Calculated properties

PET-OMat-S (machine-learned potential) run on monoclinic MoRu2 [C2/m, monoclinic] finished: unit-cell volume (12 atoms) = 173.2 Å³
PBE run on hexagonal LaNi2 [P6/mmm, hexagonal] finished: unit-cell volume = 58.23 Å³, number of formula units Z = 1
r2SCAN0 run on Pb4Ga4GeS12 [P-421c] finished: cell volume V (Z = 2) = 1012 Å³
r2SCAN run on hexagonal CaPdPb [P-62m, hexagonal] finished: unit-cell volume = 209.0 Å³, number of formula units Z = 3